First-principles data

| Compound | Space group | Method | Hole effective mass mh* at 7° to the [101̄] axis [mₑ] | Hole effective mass mh* at 9° to the [101] axis [mₑ] | Hole effective mass along b [mₑ] |
|---|---|---|---|---|---|
| F5 Gd1 Pb1 | C2/c | r²SCAN | 4.8 | 5.6 | 7.0 |